Computed values

crystal	space group	functional	remark	result
Sb3S2	R-3m, rhombohedral	r²SCAN+rVV10	-	conventional cell volume (hexagonal axes) 385.9 Å³; number of atoms in the cell 15
Ba2Ca2As2O	I4/mmm	DFT (r2SCAN)	-	conventional cell volume 378.4 Å³; number of atoms in the cell 14; volume per atom 27.03 Å³
Pd	-	optB88-vdW	-	conventional cell volume 61.73 Å³; number of atoms in the cell 4; volume per atom 15.43 Å³
CdInBr3	Pnma, orthorhombic	DFT (r2SCAN)	-	conventional cell volume 619.0 Å³; number of atoms in the cell 20
YScInN3	I4mm	DFT (r2SCAN)	-	conventional cell volume 155.7 Å³; number of atoms in the cell 12
Cr2Ni3Pt3	Fmmm, orthorhombic	hybrid DFT (HSE06)	doubtful: the cell isn't fully relaxed	conventional cell volume 444.5 Å³; number of atoms in the cell 32
CuGe2Sb3	Cm, monoclinic	hybrid DFT (HSE06)	-	conventional cell volume (Z = 2) 333.3 Å³; volume per atom 27.77 Å³
ordered Cu2Sb0.25As0.75	Amm2, orthorhombic	PET-OMAD-S (machine-learned potential)	-	conventional cell volume (24 atoms) 342.3 Å³; volume per atom 14.26 Å³
Cs2CuAgCrTe4	Cm, monoclinic	DFT (r2SCAN)	-	conventional cell volume 571.5 Å³; number of atoms in the cell 18
MnFe2Co	I4/mmm, tetragonal	DFT (r2SCAN)	-	conventional cell volume (Z = 2) 93.92 Å³; volume per atom 11.74 Å³
TiAl2	I41/amd	EAM (force field)	-	conventional cell volume (24 atoms) 398.5 Å³
spinel ZnSc2Se4	-	SevenNet-0 (machine-learned potential)	-	conventional cell volume (Z = 8) 1366 Å³
NaLi3Be2TeS3	Cm, monoclinic	hybrid DFT (HSE06)	-	conventional cell volume 368.7 Å³; number of formula units Z 2; volume per atom 18.44 Å³
KGe3P3	C2/m, monoclinic	r²SCAN+rVV10	-	conventional cell volume 664.4 Å³; number of atoms in the cell 28
AlSi2Te6	C2/c, monoclinic	r²SCAN+rVV10	-	conventional cell volume 1183 Å³; number of formula units Z 4
cotunnite (PbCl2)	Pnma, orthorhombic	r²SCAN+SOC	-	conventional cell volume 321.8 Å³; number of atoms in the cell 12
chalcopyrite MgSiN2	-	DFT-PBEsol	-	conventional cell volume 169.8 Å³; number of formula units Z 4; volume per atom 10.61 Å³
B2 W0.5Mo0.5	Pm-3m, cubic	EAM (force field)	-	conventional cell volume (2 atoms) 31.80 Å³
1T-SnSe2	-	HSE06+D3(BJ)	-	conventional cell volume 73.88 Å³; number of formula units Z 1; volume per atom 24.63 Å³
NiTa5Sb9	P4/n, tetragonal	DFT-PBE	-	conventional cell volume (Z = 2) 637.5 Å³
AlB2-type TiB2	-	SevenNet-l3i5 (machine-learned potential)	-	conventional cell volume (Z = 1) 25.75 Å³
1T-ZrSe2	P-3m1, trigonal	rev-vdW-DF2	-	conventional cell volume (Z = 1) 75.45 Å³
Fe3Pt2PdNi6	Pmm2, orthorhombic	SevenNet-0 (machine-learned potential)	-	conventional cell volume 147.1 Å³; number of formula units Z 1
AuB4	R-3m	HISS+SOC	-	conventional cell volume (hexagonal axes) 128.1 Å³; number of formula units Z 3
LaFeAl2O6	R32, rhombohedral	PET-OMat-S (machine-learned potential)	not the ground state	conventional cell volume (hexagonal axes) 313.6 Å³; number of atoms in the cell 30
Hf2PdSi2	C2/m	SevenNet-l3i5 (machine-learned potential)	-	conventional cell volume (20 atoms) 336.1 Å³; volume per atom 16.80 Å³
Ba3Ir2O9	R-3c, rhombohedral	DFT (r2SCAN)	-	conventional cell volume (hexagonal axes) 1225 Å³; number of atoms in the cell 84
Cu3Sn	P63/mmc, hexagonal	hybrid DFT (HSE06)	-	conventional cell volume 115.5 Å³; number of atoms in the cell 8
Lu2NiIn	Cmcm, orthorhombic	DFT (r2SCAN)	-	conventional cell volume (Z = 4) 351.2 Å³
GaAl3O6	C2/m, monoclinic	DFT (r2SCAN)	-	conventional cell volume 383.6 Å³; number of formula units Z 4
In4BP5	R3m	HSE12	-	conventional cell volume (hexagonal axes, 30 atoms) 683.2 Å³; volume per atom 22.77 Å³
TaRu	Cmmm, orthorhombic	PET-OMAD-S (machine-learned potential)	-	conventional cell volume (Z = 4) 123.7 Å³